Calculated properties

Compound	Symmetry	System	Theory	Remark	Result
Sc3CoNi2	P4/mmm	-	r²SCAN	-	net spin moment 0.15 μB/atom
Nd3Cu3Sb4	I-43d	-	HSE06	4f levels left out	calculated bandgap 0.47 eV
TiSb2	I4/mcm	-	r²SCAN	-	elastic stiffness constant C11 203 GPa; elastic stiffness constant C12 39.4 GPa; elastic stiffness constant C13 57.6 GPa; elastic stiffness constant C33 141 GPa; elastic stiffness constant C44 44.3 GPa; elastic stiffness constant C66 65.6 GPa
CaAuGaAl	Cmc21	-	r²SCAN	-	calculated band-gap energy (incl. SOC) 0.00 eV
CaLa3Rh	Pm-3m	-	r²SCAN	-	elastic stiffness constant C11 52.4 GPa; elastic stiffness constant C12 29.8 GPa; elastic stiffness constant C44 11.5 GPa
Tl-1201 (TlSr2CuO5)	P4/mmm	-	r²SCAN	-	E_f -1.80 eV per atom
kappa-phase Zr9Mo4Co	-	-	r²SCAN	-	nearest-neighbour Zr–Co distance 2.57 Å; dNN(Mo–Mo) 2.68 Å; nearest-neighbour Zr–Mo distance 2.94 Å
BaGa2GeSe6	P1	-	r²SCAN, harmonic	-	max. phonon freq. (r2SCAN) 300 1/cm; minimum r2SCAN phonon frequency at cell-doubling zone-boundary points (negative if imaginary) 22 1/cm; upper bound over lower bound of the lowest forbidden phonon frequency range (DFT-r2SCAN, 1 if there is none) 1.32; CV per unit volume at 298 K (r²SCAN, harmonic) 1.436 MJ/(m³·K)
C7H8O2Se	P-1	-	OFR2	doubtful: it includes the strain energy of another functional's geometry	E_f -0.17 eV per atom
C12H12O2	P21/c	-	r²SCAN+rVV10	-	modulus of elasticity in shear 5.7 GPa; modulus of elasticity 14.8 GPa; Poisson ratio 0.31; density 1.43 g/cm^3; bulk modulus under hydrostatic loading 12.7 GPa; universal elastic anisotropy (AU) 4.2
type-II clathrate Ge	-	In_{Ge}, 96g (0.07, 0.07, 0.37)	r²SCAN with HSE06 band edges	-	no. of unpaired electrons for defect charge 0 1; no. of unpaired electrons for defect charge -1 0.00
ordered Cu2Cd0.5Zn0.5SnS4	P-42m	Sb_{Sn}, Wyckoff position 1d (0.5, 0.5, 0), growth conditions most favorable for the defect	r²SCAN with HSE06 band edges	-	midgap formation energy 0.84 eV